Calculated properties

formula	space group	functional	result
Tl2CuF8	C2/m	DFT-HSE06	largest magnitude of the magnetisation integrated over one Cu-centred atomic sphere 0.82 μB
Na2PtH6	Fm-3m	DFT-r2SCAN	effective mass of electrons 0.43 m_e
CuMn2Fe3(PO4)6	P1	r2SCAN+U	electron occupation of the 3p subshell per phosphorus atom 1.0; occupied P 3p band center relative to the valence band maximum -5.29 eV; electron occupation of the 2p subshell per oxygen atom 5.1; occupied O 2p band center relative to the valence band maximum -3.13 eV
UTeF	P-6m2	DFT-r2SCAN	density of states at the Fermi level 0.051 per eV per atom
rhombohedral LiPb(10-11)/hexagonal YInO3(10-10) stack	-	r2SCAN+rVV10	shortest interatomic distance across the interface 1.77 Å; interface dipole Δ -0.38 eV
C10H8CdCl2I2N2	P2_1/c	r2SCAN+rVV10	V_zz(N) -7.18 ×10²¹ V/m²; EFG asymmetry parameter η at the N site 0.24; N quadrupolar coupling constant C_Q (absolute value) 3.55 MHz; max. NQR freq. (N) 2.87 MHz; V_zz(Cd) 3.97 ×10²¹ V/m²; EFG asymmetry parameter η at the Cd site 0.77
half-Heusler titanium nickel stannide	-	DFT-r2SCAN	band center of the strongest IR absorption 252 cm^-1; integrated intensity of the strongest infrared absorption band 1339 km/mol; total intensity of the IR-active modes 1368 km/mol; maximum polar-mode LO frequency ω_LO 290 cm^-1
zinc orthosilicate	Pnma	DFT-r2SCAN	mean Bader basin volume V_Bader of Zn 9.0 Å³; mean Bader basin volume V_Bader of Si 2.9 Å³; mean Bader basin volume V_Bader of O 13.2 Å³